Calculations on negative charge carriers (e⁻) in chalcopyrite beryllium silicon nitride in I-42d with HSE06 + spin-orbit coupling yield a maximum PF/τ at room temperature with a Seebeck coefficient of at least 100 μV/K in magnitude of 6.5 ×10¹⁰ W/(m K² s).
With r2SCAN + spin-orbit coupling, we obtain for free holes in rhombohedral ordered Ba0.5Sr0.5O in R-3m a maximum power factor divided by relaxation time at room temperature of 50 ×10¹⁰ W/(m K² s), a maximum power factor divided by relaxation time at 600 K of 94 ×10¹⁰ W/(m K² s) and a maximum power factor divided by relaxation time at 900 K of 110 ×10¹⁰ W/(m K² s).
Calculations on electrons in Ba2HfZrS6 in Fm-3m with r2SCAN + spin-orbit coupling (remark: The undoped crystal's own electrons and holes change the coefficient by 10 μV/K or more up to 10¹⁸ per cm³ at 900 K, and the second set's often at heavier doping and lower temperature too. Those values hang on the gap, and on giving electrons and holes the same relaxation time. r2SCAN usually makes a gap too narrow. HSE06 gives these bands a gap of 1.25 eV) yield a maximum PF/τ at room temperature with a Seebeck coefficient of at least 100 μV/K in magnitude of 14 ×10¹⁰ W/(m K² s).
With r2SCAN + spin-orbit coupling, we obtain for holes in PbZrO3 in R-3 a maximum PF/τ at room temperature with a Seebeck coefficient of at least 100 μV/K in magnitude of 6.2 ×10¹⁰ W/(m K² s).
Calculations on free holes in chalcopyrite magnesium germanium diarsenide with r2SCAN + spin-orbit coupling yield a maximum power factor divided by relaxation time at room temperature of 8.8 ×10¹⁰ W/(m K² s), a maximum power factor divided by relaxation time at 600 K of 29 ×10¹⁰ W/(m K² s) and a maximum power factor divided by relaxation time at 900 K of 49 ×10¹⁰ W/(m K² s).
Calculations on negative charge carriers (e⁻) in tetragonal ordered SrSe0.5S0.5 in P4/mmm with HSE06 + spin-orbit coupling yield a maximum power factor divided by relaxation time at room temperature of 10 ×10¹⁰ W/(m K² s), a maximum power factor divided by relaxation time at 600 K of 28 ×10¹⁰ W/(m K² s) and a maximum power factor divided by relaxation time at 900 K of 51 ×10¹⁰ W/(m K² s).
With HSE06 + spin-orbit coupling, we obtain for holes in RbLaS2 in R-3m a maximum power factor divided by relaxation time at room temperature of 18 ×10¹⁰ W/(m K² s), a maximum power factor divided by relaxation time at 600 K of 37 ×10¹⁰ W/(m K² s) and a maximum power factor divided by relaxation time at 900 K of 49 ×10¹⁰ W/(m K² s).
With HSE06 + spin-orbit coupling, we obtain for free holes in cubic vacancy-ordered double perovskite rubidium hexaiodostannate(IV) a maximum power factor divided by relaxation time at room temperature of 8.4 ×10¹⁰ W/(m K² s), a maximum power factor divided by relaxation time at 600 K of 23 ×10¹⁰ W/(m K² s) and a maximum power factor divided by relaxation time at 900 K of 33 ×10¹⁰ W/(m K² s).
With r2SCAN + spin-orbit coupling, we obtain for negative charge carriers (e⁻) in orthorhombic barium metatitanate a maximum PF/τ at room temperature with a Seebeck coefficient of at least 100 μV/K in magnitude of 16 ×10¹⁰ W/(m K² s).
Calculations on holes in TlPrTe2 in R-3m with HSE06 yield a maximum power factor divided by relaxation time at room temperature of 1.8 ×10¹⁰ W/(m K² s), a maximum power factor divided by relaxation time at 600 K of 5.0 ×10¹⁰ W/(m K² s) and a maximum power factor divided by relaxation time at 900 K of 9.6 ×10¹⁰ W/(m K² s).
With r2SCAN + spin-orbit coupling, we obtain for free holes in tetragonal Ca4In2N in I41/amd (remark: The undoped crystal's own electrons and holes change the coefficient by 10 μV/K or more up to 10²⁰ per cm³ at 300 K, up to 10²¹ at 600 K and up to 10²¹ at 900 K, and the second set's often at heavier doping and lower temperature too. Those values hang on the overlap, and on giving electrons and holes the same relaxation time. r2SCAN can close a real gap. HSE06 gives these bands no gap) a maximum power factor divided by relaxation time at room temperature of 3.1 ×10¹⁰ W/(m K² s), a maximum power factor divided by relaxation time at 600 K of 7.2 ×10¹⁰ W/(m K² s) and a maximum power factor divided by relaxation time at 900 K of 12 ×10¹⁰ W/(m K² s).